compound; symmetry; functional; remark; net moment [μB/formula unit]
GaAuHf; P6̄m2, hexagonal; DFT-r2SCAN; -; 0.00
TaCd₈Hg₃Se₁₂; P1, triclinic; r2SCAN+rVV10; -; 0.00
L12 Pt₃Co; -; HSEsol; -; 3.27
2H-MoTe₂; -; vdW-DF3-opt2; -; 0.00
Mn₂Hf₂Si₂C; C2/m, monoclinic; DFT-r2SCAN; -; 0.00
SrHF₃; Pnma, orthorhombic; r2SCAN+rVV10; -; 0.00
Zr2Tc; Cmcm; DFT-r2SCAN; -; 0.00
BiGa₈Sb₇; F4̄3m, cubic; r2SCAN+rVV10; -; 0.00
PbIBr; Pnma, orthorhombic; r2SCAN+rVV10; -; 0.00
Hf25Te52; R-3; rev-vdW-DF2; -; 0.00
Al₁₈Ni₂Co₅Ru; Cm, monoclinic; DFT-PBE; -; 0.00
FeTiP; Pnma, orthorhombic; DFT-PBE; -; 0.00
MnTiO2F2; I41md; r2SCAN+U; -; 0.00
KCaMnO4; Fdd2; r2SCAN+U; the magnetic order is undecided; 2.00
LiTiCo6C2; P4/mmm; DFT-PBE; another spin order may be lower; 1.21
ilmenite-type CaPbO3; R-3; DFT-r2SCAN; -; 0.00
Mg2Ti4O9; P-3c1; DFT-r2SCAN; the magnetic order is undecided; 2.00
SbB₃S₆; P1̄, triclinic; DFT-r2SCAN; -; 0.00
Al₅GaTe₉; Cm, monoclinic; DFT-r2SCAN; -; 0.00
CoLiCs₂Cl₆; P3̄m1, trigonal; r2SCAN+rVV10; -; 0.00
IrCaGe₃; I4mm, tetragonal; DFT-r2SCAN; -; 0.00
GaBa₂GeP; P2₁/m, monoclinic; DFT-HSE06; -; 0.00
Ra3(AsO4)2; P-3; DFT-r2SCAN; -; 0.00
KNbCl6; R-3; r2SCAN+rVV10; -; 0.00
BeNa₂K₂P₂; R3̄m, rhombohedral; HSEsol; -; 0.00
Al₃Cu₄Ni₂Mn₃; P3̄m1, trigonal; DFT-r2SCAN; -; 12.02
FeZnO₂; P4̄m2, tetragonal; r2SCAN+U; -; 0.00
CrHfCa₃O₇; I4mm, tetragonal; DFT-PBEsol; another spin order may be lower; 2.00
NbCoAg; P63/mmc; rVV10; another spin order may be lower; 1.03
cubic double perovskite BiYBa₂O₆; -; r2SCAN+rVV10; -; 0.00
CrSnSeF2; P4/mmm; DFT-r2SCAN; -; 4.0
EuPdH2; P4/mmm; DFT-r2SCAN; -; 7.07